Calculated properties

- rhombohedral zinc telluride (space group R3m): HSE06+D3 volume of the unit cell (hexagonal axes, Z = 15) 825.9 Å³
- orthorhombic Bi1 In1 La4 N1 (space group Cmcm): r2SCAN+rVV10 volume of the unit cell (28 atoms) 851.8 Å³, volume per atom 30.42 Å³
- rhombohedral Ba2 S1 Te1 (space group R-3m): PET-OMat-S+D3(BJ) (machine-learned potential) volume of the unit cell (hexagonal axes) 448.1 Å³, number of formula units Z 3
- M'-YTaO4 (space group P2/c): revPBE volume of the unit cell 155.3 Å³, number of formula units Z 2
- Heusler Ni2MnSn: r2SCAN meta-GGA volume of the unit cell 218.1 Å³, number of formula units Z 4
- orthorhombic Cs2 Po4 Pt3 (space group Fmmm): r2SCAN+rVV10 volume of the unit cell 1252 Å³, number of formula units Z 4
- theta-Al2Cu (space group I4/mcm): r2SCAN meta-GGA volume of the unit cell 172.8 Å³, number of atoms in the cell 12
- monophosphate tungsten bronze W7O17(PO4)2: r2SCAN+U volume of the unit cell (Z = 2) 934.3 Å³
- rhombohedral Ag3 Li4 Rh1 (space group R-3m): HSE06 hybrid DFT volume of the unit cell (hexagonal axes) 348.7 Å³, number of formula units Z 3
- K2CoO3 (space group C2/m): r2SCAN meta-GGA volume of the unit cell (24 atoms) 422.2 Å³
- rhombohedral Ge3 Mn1 Te4 (space group R-3m): r2SCAN meta-GGA volume of the unit cell (hexagonal axes, Z = 3) 629.0 Å³
- monoclinic Ca2 Hf1 O4 (space group C2/m): r2SCAN meta-GGA volume of the unit cell 218.1 Å³, number of formula units Z 2
- rhombohedral Cu1 Ru1 Zn2 (space group R-3m): DFT (PBEsol) volume of the unit cell (hexagonal axes, Z = 3) 155.3 Å³, volume per atom 12.94 Å³
- PdCu2 (space group P-3m1): r2SCAN meta-GGA volume of the unit cell 38.37 Å³, number of formula units Z 1
- α-magnesium hydride (space group P42/mnm): DFT (PBEsol) volume of the unit cell 60.14 Å³, number of atoms in the cell 6
- hexagonal Al1 Ca1 Cu2 (space group P63/mmc): r2SCAN+D3(BJ)-ATM volume of the unit cell (8 atoms) 150.8 Å³
- triclinic Bi2 Sn1 Te5 (space group P1): r2SCAN+rVV10 volume of the unit cell 1670 Å³, number of atoms in the cell 48
- ScIn3S6 (space group P21/m): r2SCAN+rVV10 volume of the unit cell (Z = 8) 1834 Å³
- Cr3Pt7 (space group C2/m): DFT (PBEsol) volume of the unit cell 285.8 Å³, number of formula units Z 2
- rhombohedral F6 In1 Tl1 (space group R-3): PW91 volume of the unit cell (hexagonal axes, Z = 3) 395.2 Å³
- Ag2ZnO2 (space group C2/c): r2SCAN meta-GGA volume of the unit cell 332.0 Å³, number of formula units Z 4
- cubic cobalt monosilicide (space group Fm-3m): revPBE volume of the unit cell 102.4 Å³, number of formula units Z 4, volume per atom 12.80 Å³
- trigonal Ir2 La1 P2 Sr1 (space group P-3m1): r2SCAN meta-GGA volume of the unit cell 127.6 Å³, number of atoms in the cell 6
- trigonal C1 Hf1 In1 Nb1 (space group P-3m1): MS-PBEl volume of the unit cell (8 atoms) 132.5 Å³
- MgTaCu2 (space group P4/mmm): DFT (PBEsol) volume of the unit cell (Z = 1) 58.70 Å³, volume per atom 14.67 Å³
- Pt2Al3 (space group P-3m1): BEEF-vdW volume of the unit cell (Z = 1) 82.15 Å³
- tetragonal Al1 B2 N3 (space group I-4m2): PET-OMAD-S+D3(BJ) (machine-learned potential) volume of the unit cell (Z = 2) 86.08 Å³
- RhV3S8 (space group C2): r2SCAN+rVV10 volume of the unit cell 439.9 Å³, number of formula units Z 2
- monoclinic Ba1 Mg1 O5 W1 (space group P21/c): r2SCAN meta-GGA volume of the unit cell (32 atoms) 471.0 Å³
- tetragonal Bi2 O1 S2 (space group P4/nmm): r2SCAN+D4 volume of the unit cell 217.5 Å³, number of formula units Z 2
- orthorhombic As1 Bi1 K2 Li4 (space group Pmm2): r2SCAN meta-GGA volume of the unit cell 209.5 Å³, number of formula units Z 1
- B2 FeCo: r2SCAN meta-GGA volume of the unit cell 22.86 Å³, number of atoms in the cell 2